Simulation summary

crystal & space group & system & experiment & theory & calculated band gap [eV] \\
\hline
Tl₂HfBr₂Cl₄ & C2/m, no. 12 & - & - & DFT-HSE06 & 4.46 \\
V₂MoIr & P4/mmm, no. 123 & - & - & MS-B86bl & 0.00 \\
CuNbCO5 & C2/m & no spin & - & r²SCAN+rVV10 & 1.24 \\
TaVGe & Imma & - & - & r²SCAN+SOC & 0.00 \\
HfNb₂P & Cmcm, no. 63 & external pressure of 20 GPa & - & HSEsol & 0.00 \\
Na₁₆Pt₇SnH₁₆F₆₄ & C2/m, no. 12 & - & - & DFT-r2SCAN & 3.07 \\
LiCuPu₂O₈ & Cmmm, no. 65 & - & - & DFT-HSE06 & 0.39 \\
Y6InSe3 & P21/m & - & - & r²SCAN+rVV10 & 0.00 \\
CdIn4P4S & R3m & - & - & GW (G₀W₀@r²SCAN) & 1.35 \\
Bi₂O₂Se & I4/mmm, no. 139 & biaxial ε∥ = +1.5%, (110) plane & - & B1WC & 1.23 \\
vacancy-ordered double perovskite Cs₂HfBr₆ & - & - & - & LAK & 3.76 \\
Mn₂ZrO₆ & C2/m, no. 12 & - & - & r²SCAN+U & 1.40 \\
Sb2S & P4/nmm & - & - & rVV10 & 0.00 \\
NbPd₆Sb & P4/mmm, no. 123 & - & - & DFT-r2SCAN & 0.00 \\
stannite Cu2ZnGeSe4 & I-42m & +1% uniaxial strain along [110] & unstrained Cu2ZnGeSe4 (phase not stated): band gap 1.63 eV (direct) & HISS+SOC & 1.29 \\
Ca₄(CN₂)N₂ & Pnma, no. 62 & - & - & GW (G₀W₀@r²SCAN) & 3.05 \\